mBEEF gives orthorhombic Mg₄SeTe₃ (space group Cmmm, no. 65) a volume of the unit cell of 392.8 Å³ and a number of formula units Z of 2.

HSE06+D3 predicts that CS2 (space group Pa-3) has a volume of the conventional unit cell of 368.5 Å³ and a number of atoms in the cell of 12.

DFT (r2SCAN) gives Sc4Se3S2 (space group C2/m) a unit cell volume of 387.4 Å³ and a number of atoms in the cell of 18.

DFT (r2SCAN) predicts that tetragonal TiZrAs (space group I4/mmm, no. 139) has a unit cell volume of 212.3 Å³ and a number of atoms in the cell of 12.

DFT (r2SCAN) predicts that ZrGa2 (space group I41/amd) has a cell volume of 424.3 Å³ and a number of atoms in the cell of 24.

DFT (LDA) gives Ca3NSb (space group P63/mmc) a unit-cell volume (10 atoms) of 227.2 Å³.

MACE-MPA-0 (machine-learned potential) predicts that tetragonal Ca₂LiSbO (space group P4/mmm, no. 123) has a volume of the unit cell (Z = 1) of 101.0 Å³.

DFT (r2SCAN) gives trigonal Nb₂MoN₃ (space group P-3m1, no. 164) a volume of the unit cell (Z = 1) of 63.23 Å³.

TM gives tetragonal TiYN (space group P4/nmm, no. 129) a cell volume (Z = 2) of 96.02 Å³.

MACE-MPA-0 (machine-learned potential) gives hexagonal SnAuBa (space group P6₃/mmc, no. 194) a unit cell volume (Z = 2) of 196.8 Å³.

hybrid DFT (HSE06) predicts that orthorhombic SbNO (space group I2₁2₁2₁, no. 24) has a unit-cell volume (12 atoms) of 246.6 Å³ and a volume per atom of 20.55 Å³.

DFT (PBEsol) gives monoclinic InCdLiTe₂Se (space group Cm, no. 8) a cell volume of 366.4 Å³ and a number of formula units Z of 2.

GFN1-xTB (tight binding) predicts that AlB3N2As2 (space group R3m) has a cell volume V (hexagonal axes) of 265.6 Å³, a number of atoms in the cell of 24 and a volume per atom of 11.07 Å³.

DFT (r2SCAN) gives triclinic Ta₂BiInO₈ (space group P-1, no. 2) a cell volume (24 atoms) of 306.0 Å³.

r2SCANh gives hexagonal Cs₂W₃O₁₂Te (space group P6₃, no. 173) a unit cell volume of 582.1 Å³ and a number of formula units Z of 2.

DFT (r2SCAN) gives hexagonal VNb₃Se₆ (space group P6₃22, no. 182) a unit cell volume of 406.4 Å³ and a number of formula units Z of 2.

DFT (PBEsol) predicts that rutile vanadium dioxide (space group P4₂/mnm, no. 136) has a cell volume V of 58.14 Å³ and a number of formula units Z of 2.

DFT (PBE) predicts that orthorhombic Ti₂N₂O (space group Cmc2₁, no. 36) has a cell volume V of 334.3 Å³ and a number of atoms in the cell of 20.

PET-OMat-S (machine-learned potential) predicts that orthorhombic Cr₂HfN (space group Cmmm, no. 65) has a unit cell volume of 99.19 Å³ and a number of formula units Z of 2.

r2SCAN+rVV10 gives triclinic RbCsSiTe₃ (space group P-1, no. 2) a volume of the conventional unit cell (Z = 2) of 500.9 Å³.

mBEEF predicts that SnSi2Ge3N8 (space group Pm) has a cell volume V (14 atoms) of 171.8 Å³.

SCAN+rVV10 gives tetragonal HgZn₂MgTe₄ (space group I-4, no. 82) a cell volume V of 489.0 Å³, a number of formula units Z of 2 and a volume per atom of 30.56 Å³.

DFT (r2SCAN) predicts that Zr5Ge3Te (space group Cmcm) has a unit-cell volume of 712.1 Å³, a number of formula units Z of 4 and a volume per atom of 19.78 Å³.

SevenNet-0 (machine-learned potential) gives orthorhombic WMoN (space group Pmmn, no. 59) a unit-cell volume (6 atoms) of 73.83 Å³ and a volume per atom of 12.31 Å³.